First-principles data

With r²SCAN, we obtain for the (10-10) face of Y2Ge (space group #189) a non-dissociative N2 adsorption energy with the r2SCAN functional of -3.67 eV.